DFT results

LaNiZn [Pnma] by r2SCAN => modulus of elasticity in shear 17 GPa, Young modulus 46 GPa
TiNbS4 [#164] by r2SCAN+rVV10 => modulus of elasticity in shear 32 GPa, Young modulus 77 GPa
α-P4S4 [#15] by r2SCAN+rVV10 => modulus of elasticity in shear 7.6 GPa, Young modulus 18.9 GPa, lateral contraction ratio ν 0.25, mass density 2.26 g/cm³, hydrostatic bulk modulus 12.7 GPa, Ranganathan–Ostoja-Starzewski anisotropy index 1.7; vs lab value: density 2.22 g/cm³ (α, 290 K, monoclinic)
Ca2Pd4CuSb3 [#115] by r2SCAN => modulus of elasticity in shear 16.2 GPa, Young modulus 45.8 GPa, lateral contraction ratio ν 0.42, mass density 7.34 g/cm³, hydrostatic bulk modulus 87.6 GPa
CrB4 [#58] by r2SCAN => modulus of elasticity in shear 280 GPa, Young modulus 632 GPa
xilingolite (Pb3Bi2S6) by r2SCAN+rVV10 => modulus of elasticity in shear 22.9 GPa, Young modulus 59.8 GPa, lateral contraction ratio ν 0.30, mass density 7.10 g/cm³, hydrostatic bulk modulus 50.6 GPa, Ranganathan–Ostoja-Starzewski anisotropy index 0.84; vs lab value: density 7.08 g/cm³ (xilingolite, monoclinic, natural mineral, measured directly)
NiFeS4 [#14] by r2SCAN => modulus of elasticity in shear 101 GPa, Young modulus 235 GPa, lateral contraction ratio ν 0.16, mass density 4.74 g/cm³, hydrostatic bulk modulus 116 GPa, Ranganathan–Ostoja-Starzewski anisotropy index 0.13
GaSnO(BO3) [#62] by r2SCAN => modulus of elasticity in shear 54.3 GPa, Young modulus 135 GPa, lateral contraction ratio ν 0.25, mass density 5.17 g/cm³, hydrostatic bulk modulus 82.5 GPa, Ranganathan–Ostoja-Starzewski anisotropy index 1.6